Sn$_{2}$(BO$_{3}$)Cl (space group #150) by r²SCAN+rVV10 => total magnetic moment 0.00 μB/formula unit
Na$_{4}$Li$_{2}$FeO$_{4}$ (space group #137) by DFT (r2SCAN) (remark: another spin order may be lower) => total magnetic moment 4.00 μB/formula unit